DFT results

Calculations on Zn2GaGeI3 [Pmm2] with DFT (r2SCAN) yield a unit cell volume of 225.1 Å³ and a number of formula units Z of 1.
Calculations on ZnGeN2 [R3m] with DFT-PBE yield a unit cell volume (hexagonal axes, Z = 3) of 143.8 Å³.
Calculations on Pb4SnS3Se2 [Cm] with SevenNet-0 (machine-learned potential) yield a unit cell volume of 559.6 Å³, a number of formula units Z of 2 and a volume per atom of 27.98 Å³.
With MACE-MPA-0 (machine-learned potential), we obtain for CsCl-type TiRu a unit cell volume of 29.13 Å³ and a number of atoms in the cell of 2.
With r2SCAN+rVV10, we obtain for Pt2ZrSe4 [P6_3/mmc, hexagonal] a unit cell volume (Z = 2) of 340.5 Å³.
Calculations on Ca5Sn3O [I4/mcm] with hybrid DFT (HSE06) yield a unit cell volume (36 atoms) of 1024 Å³ and a volume per atom of 28.44 Å³.
With DFT (r2SCAN), we obtain for Sr3ZnPdO6 [R-3c] a unit cell volume (hexagonal axes) of 889.0 Å³ and a number of formula units Z of 6.
With DFT-PBE, we obtain for In6Ga4P6SbAs3 [Pm, monoclinic] a unit cell volume (20 atoms) of 520.9 Å³ and a volume per atom of 26.05 Å³.
With MACE-MPA-0+D3(BJ) (machine-learned potential), we obtain for SrCa2Sc4O9 [R32, rhombohedral] a unit cell volume (hexagonal axes) of 635.4 Å³, a number of atoms in the cell of 48 and a volume per atom of 13.24 Å³.
With hybrid DFT (HSE06), we obtain for Cu2ThUN2Se2 [Pmma] a unit cell volume (16 atoms) of 283.2 Å³.
With DFT (r2SCAN), we obtain for PbSnHgSe3 [Imm2, orthorhombic] a unit cell volume (12 atoms) of 321.8 Å³.
With optB86b-vdW, we obtain for tungstenite (tungsten disulfide) [P6_3/mmc, hexagonal] a unit cell volume of 108.4 Å³, a number of atoms in the cell of 6 and a volume per atom of 18.06 Å³.
Calculations on TaNb3C2N2 [P3m1, trigonal] with hybrid DFT (HSE06) yield a unit cell volume of 87.97 Å³ and a number of formula units Z of 1.
With DFT-PBE, we obtain for MnAg4 [P-3m1, trigonal] a unit cell volume of 86.25 Å³, a number of atoms in the cell of 5 and a volume per atom of 17.25 Å³.
Calculations on Ga2AlN2As [P3m1, trigonal] with DFT (r2SCAN) yield a unit cell volume (Z = 2) of 171.7 Å³.
Calculations on TiCu5Au4 [C2/m, monoclinic] with MACE-MPA-0 (machine-learned potential) yield a unit cell volume of 297.3 Å³ and a number of atoms in the cell of 20.
Calculations on CsRbNiO2 [Cmcm, orthorhombic] with DFT-PBEsol yield a unit cell volume of 475.7 Å³ and a number of atoms in the cell of 20.
With MACE-MPA-0 (machine-learned potential), we obtain for ScAl2In3Se6 [Cm] a unit cell volume (Z = 2) of 595.8 Å³.
Calculations on SrCuGe [P-6m2, hexagonal] with DFT (r2SCAN) yield a unit cell volume of 69.99 Å³ and a number of formula units Z of 1.
Calculations on FeCuGe [Cmcm, orthorhombic] with SevenNet-0 (machine-learned potential) yield a unit cell volume (Z = 4) of 157.2 Å³.
With DFT (r2SCAN), we obtain for Mg2LaInSi [I4mm] a unit cell volume (Z = 2) of 240.0 Å³ and a volume per atom of 24.00 Å³.
Calculations on Co5Ni4 [I4/mmm, tetragonal] with EAM (force field) yield a unit cell volume (18 atoms) of 213.0 Å³.
With r2SCAN+rVV10, we obtain for Rb3PmEr2S6 [C2/m, monoclinic] a unit cell volume of 649.7 Å³ and a number of atoms in the cell of 24.
Calculations on Ca2NdMn6Si6 [I4/mmm, tetragonal] with DFT (r2SCAN) yield a unit cell volume of 528.9 Å³ and a number of formula units Z of 2.